SrIr₂In₂ (space group P2₁/m, no. 11) was studied in r²SCAN, where its absorptive part of the interband relative permittivity at 0.5 eV equals 51, its absorptive part of the interband relative permittivity at 0.75 eV equals 39, its absorptive part of the interband relative permittivity at 1 eV equals 37, its absorptive part of the interband relative permittivity at 1.25 eV equals 34, its absorptive part of the interband relative permittivity at 1.5 eV equals 29 and its absorptive part of the interband relative permittivity at 2 eV equals 19. Within r²SCAN, Zr₅Sn₃Si (space group P6₃/mcm, no. 193) is found to have an absorptive part of the interband relative permittivity at 0.5 eV of 44, an absorptive part of the interband relative permittivity at 0.75 eV of 27, an absorptive part of the interband relative permittivity at 1 eV of 24, an absorptive part of the interband relative permittivity at 1.25 eV of 18, an absorptive part of the interband relative permittivity at 1.5 eV of 22 and an absorptive part of the interband relative permittivity at 2 eV of 23. Sr₂Zn₅Al₃ (space group P4̄m2, no. 115) was studied in r²SCAN, where its absorptive part of the interband relative permittivity at 3 eV equals 13 and its absorptive part of the interband relative permittivity at 5 eV equals 4.1. Within r²SCAN, MgPdSn (space group P6̄2m, no. 189) is found to have an absorptive part of the interband relative permittivity at 0.5 eV of 64, an absorptive part of the interband relative permittivity at 0.75 eV of 50, an absorptive part of the interband relative permittivity at 1 eV of 51, an absorptive part of the interband relative permittivity at 1.25 eV of 23, an absorptive part of the interband relative permittivity at 1.5 eV of 26 and an absorptive part of the interband relative permittivity at 2 eV of 16. Within r²SCAN, Ba₂Rh₂Cu (space group Immm, no. 71) is found to have an absorptive part of the interband relative permittivity at 3 eV of 16 and an absorptive part of the interband relative permittivity at 5 eV of 5.1. Ca2NiCu3Sb4 (space group P-4m2) was studied in r²SCAN, where its absorptive part of the interband relative permittivity at 0.5 eV equals 86, its absorptive part of the interband relative permittivity at 0.75 eV equals 45, its absorptive part of the interband relative permittivity at 1 eV equals 19, its absorptive part of the interband relative permittivity at 1.25 eV equals 8.1, its absorptive part of the interband relative permittivity at 1.5 eV equals 6.0 and its absorptive part of the interband relative permittivity at 2 eV equals 9.2. V₄GeC₂S (space group P6̄m2, no. 187) was studied in r²SCAN, where its absorptive part of the interband relative permittivity at 0.5 eV equals 82, its absorptive part of the interband relative permittivity at 0.75 eV equals 62, its absorptive part of the interband relative permittivity at 1 eV equals 62, its absorptive part of the interband relative permittivity at 1.25 eV equals 35, its absorptive part of the interband relative permittivity at 1.5 eV equals 25 and its absorptive part of the interband relative permittivity at 2 eV equals 15. Within r²SCAN, Sc3PtGa3Ge2 (space group P-62m) is found to have an absorptive part of the interband relative permittivity at 3 eV of 19 and an absorptive part of the interband relative permittivity at 5 eV of 9.9. Ca₁₂MgCu₆ (space group Im3̄, no. 204) was studied in r²SCAN, where its absorptive part of the interband relative permittivity at 0.5 eV equals 98, its absorptive part of the interband relative permittivity at 0.75 eV equals 56, its absorptive part of the interband relative permittivity at 1 eV equals 25, its absorptive part of the interband relative permittivity at 1.25 eV equals 14, its absorptive part of the interband relative permittivity at 1.5 eV equals 9.9 and its absorptive part of the interband relative permittivity at 2 eV equals 7.3. Within r2SCAN+U, KNi(CO3)2 (space group R-3) is found to have an absorptive part of the interband relative permittivity at 3 eV of 0.49 and an absorptive part of the interband relative permittivity at 5 eV of 0.47. Within r²SCAN, Hf3Nb2Ge3 (space group P63/mcm) is found to have an absorptive part of the interband relative permittivity at 3 eV of 15 and an absorptive part of the interband relative permittivity at 5 eV of 11. Within r²SCAN, CaLaPt₄Sn₂ (space group P6̄m2, no. 187) is found to have an absorptive part of the interband relative permittivity at 3 eV of 9.2 and an absorptive part of the interband relative permittivity at 5 eV of 7.1. HfTiMnIr (space group F4̄3m, no. 216) was studied in r²SCAN, where its absorptive part of the interband relative permittivity at 3 eV equals 25 and its absorptive part of the interband relative permittivity at 5 eV equals 15. Within r²SCAN, Tb₂Rh₃Si₅ (space group C2/c, no. 15) is found to have an absorptive part of the interband relative permittivity at 0.5 eV of 57, an absorptive part of the interband relative permittivity at 0.75 eV of 36, an absorptive part of the interband relative permittivity at 1 eV of 29, an absorptive part of the interband relative permittivity at 1.25 eV of 26, an absorptive part of the interband relative permittivity at 1.5 eV of 19 and an absorptive part of the interband relative permittivity at 2 eV of 15. Within r²SCAN, YRu₂RhB₂ (space group Cmmm, no. 65) is found to have an absorptive part of the interband relative permittivity at 0.5 eV of 25, an absorptive part of the interband relative permittivity at 0.75 eV of 32, an absorptive part of the interband relative permittivity at 1 eV of 44, an absorptive part of the interband relative permittivity at 1.25 eV of 35, an absorptive part of the interband relative permittivity at 1.5 eV of 24 and an absorptive part of the interband relative permittivity at 2 eV of 13. Within r²SCAN, Sc₂AuAs (space group Cmcm, no. 63) is found to have an absorptive part of the interband relative permittivity at 0.5 eV of 37, an absorptive part of the interband relative permittivity at 0.75 eV of 17, an absorptive part of the interband relative permittivity at 1 eV of 11, an absorptive part of the interband relative permittivity at 1.25 eV of 10, an absorptive part of the interband relative permittivity at 1.5 eV of 13 and an absorptive part of the interband relative permittivity at 2 eV of 15.